Calculations on HfIrAu in I4mm with r2SCAN yield a Hf–Ir nearest-neighbor distance of 2.74 Å and an Ir–Au nearest-neighbor distance of 2.84 Å. With HSE06 + SOC, we obtain for holes in BiGaTeO6 in P312 a thermoelectric power (TEP) at 600 K with doping of 1e+18 per cubic centimetre of 580 μV K⁻¹, a thermoelectric power (TEP) at 600 K with doping of 1e+19 per cubic centimetre of 383 μV K⁻¹, a thermoelectric power (TEP) at 600 K with doping of 1e+20 per cubic centimetre of 198 μV K⁻¹ and a thermoelectric power (TEP) at 600 K with doping of 1e+21 per cubic centimetre of 86 μV K⁻¹. With r2SCAN with HSE06 band edges, we obtain for chlorine at the oxygen position in Zn4B6O13 in I-43m (2a site at x = 0, y = 0, z = 0, growth conditions giving the lowest defect formation energy) (remark: further charges may be stable) an E_form at the VBM (q = +1) of -1.98 eV and an E_form at the VBM (q = -1) of 7.98 eV. Calculations on RbFeHfS3 in P-1 with r2SCAN yield a splitting between the top valence band and the next same-spin band of 0.18 eV. With r2SCAN + SOC, we obtain for chromium dinitride in P-6m2 (remark: The undoped crystal's own electrons and holes change the coefficient by 10 μV/K or more up to 10¹⁸ per cm³ at 600 K and up to 10¹⁹ at 900 K, and the second set's often at heavier doping and lower temperature too. Those values hang on the gap, and on giving electrons and holes the same relaxation time. r2SCAN usually makes a gap too narrow. HSE06 gives these bands a gap of 0.47 eV) an intrinsic conductivity normalised by the relaxation time τ at 300 K of 5.1e-05 ×10¹⁸ per Ω m s, an intrinsic conductivity normalised by the relaxation time τ at 600 K of 0.032 ×10¹⁸ per Ω m s and an intrinsic conductivity normalised by the relaxation time τ at 900 K of 0.38 ×10¹⁸ per Ω m s. Calculations on fluorine at the tellurium position in YCuTe2 in P3m1 (1b site (1/3, 2/3, 0.75), under the growth conditions most favorable for the defect) with r2SCAN+rVV10 with HSE06 band edges yield a formation energy for EF in the middle of the band gap of 1.95 eV. With r2SCAN+rVV10 with HSE06 band edges, we obtain for the trigonal La2O3(0001)/rhombohedral YOF(0001) interface a valence band lineup (La2O3 measured from YOF) of -0.31 eV and a conduction band lineup (La2O3 measured from YOF) of -1.70 eV. With LAK, we obtain for ordered Ga0.8Al0.2Sb in Imm2 a calculated minimum direct band gap of 0.898 eV. In the lab, Ga0.8Al0.2Sb (alloy, F-43m) shows a band gap of 0.94 eV (300 K, cast ingot, p-type 8.6e17 to 2.8e18 cm-3, optical). With MS2, we obtain for copper manganite in Fd-3m (parallel spin configuration) an average DOS within approximately ±0.4 eV of the Fermi level of 0.361 states/eV per atom, a spin polarisation of the electronic states near the Fermi level of -99.00 % and a largest local spin magnetic moment μ_spin of 2.250 μB. Calculations on Li2ZnGeO4 in Pmn21 with r2SCAN (remark: signs depend on the cell's orientation) yield an electro-optic coefficient r33 of -1.42 pm/V, an electro-optic coefficient r23 of 0.90 pm/V, an electro-optic coefficient r13 of 0.68 pm/V, an electro-optic coefficient r42 of 0.47 pm/V and an electro-optic coefficient r51 of 0.30 pm/V. With r2SCAN with hybrid band edges, we obtain for an InGaSb2 channel with a Nb2Si2O9 dielectric (remark: a learned potential made the glass; this method failed its lab check) a valence band offset (barrier for holes) of 4.547 eV. Calculations on LiYMg8 in P3m1 with r2SCAN (remark: the magnetic order is undecided) yield a total magnetic moment per atom of 0.03 μB per atom.